HSE06 predicts that AlBaF6 (R-3m, no. 166) has a calculated bandgap Eg for a single spin orientation of 10.94 eV.
HSE06 gives Li2MnSe4V (P2/m, no. 10) a calculated bandgap Eg for a single spin orientation of 2.00 eV.
HSE06 predicts that Rb3KHg2F9 (P-3m1) has a calculated bandgap Eg for a single spin orientation of 4.39 eV.
HSE06 gives CoCrO4 (I41md, no. 109) a calculated bandgap Eg for a single spin orientation of 2.72 eV.
HSE06 gives Rb4LiCd3F12 (Im-3m) a calculated bandgap Eg for a single spin orientation of 6.37 eV.
HSE06 predicts that CeCs3Se6Sr2 (C2/m, no. 12) has a calculated bandgap Eg for a single spin orientation of 2.34 eV.